With DFT (r2SCAN), we obtain for AgIr4B3 (Pmmm) a unit cell volume of 191.2 Å³ and a number of atoms in the cell of 16.

Calculations on Sc4GeSbSe2 (P2/m) with DFT (r2SCAN) yield a unit cell volume of 175.5 Å³ and a number of formula units Z of 1.

With Stillinger-Weber (force field), we obtain for Cd2HgS2Se (P3m1) a unit cell volume (Z = 1) of 155.3 Å³.

Calculations on WO2 (tungsten dioxide) (P63/mmc) with rev-vdW-DF2 yield a unit cell volume (Z = 2) of 68.64 Å³ and a volume per atom of 11.44 Å³.

Calculations on HgInAsSe (P-4m2) with r²SCAN+rVV10 yield a unit cell volume of 229.8 Å³ and a number of atoms in the cell of 8.

Calculations on SrRh2Se4 (P2/c) with DFT (r2SCAN) yield a unit cell volume of 318.6 Å³, a number of formula units Z of 2 and a volume per atom of 22.76 Å³.

Calculations on Re4YB4 (P42/nmc) with DFT (r2SCAN) yield a unit cell volume (18 atoms) of 218.3 Å³.

With vdW-DF2, we obtain for Heusler MnCo2Si a unit cell volume of 189.1 Å³ and a number of atoms in the cell of 16.

Calculations on Hf3Zr3Al2C2 (Cm) with PET-OMat-S (machine-learned potential) yield a unit cell volume of 354.3 Å³ and a number of atoms in the cell of 20.

With DFT (r2SCAN), we obtain for Nb4Ba3O12 (Im-3m) a unit cell volume of 532.0 Å³ and a number of formula units Z of 2.

With DFT-PBEsol, we obtain for Au4ScCa3 (P4/mmm) a unit cell volume (Z = 1) of 173.8 Å³.

With r²SCAN+U+rVV10, we obtain for NiH10As4O16 (P-1) a unit cell volume (Z = 1) of 312.8 Å³.

Calculations on LiAg4Sc5 (P4/mmm) with MACE-MPA-0 (machine-learned potential) yield a unit cell volume of 205.0 Å³ and a number of formula units Z of 1.

Calculations on MoCu2O3 (P-1) with DFT (r2SCAN) yield a unit cell volume of 932.4 Å³, a number of atoms in the cell of 72 and a volume per atom of 12.95 Å³.

With DFT (r2SCAN), we obtain for V3C (P6322) a unit cell volume (Z = 2) of 93.44 Å³.

Calculations on InLaAl2Si (I4mm) with DFT (r2SCAN) yield a unit cell volume of 217.8 Å³ and a number of formula units Z of 2.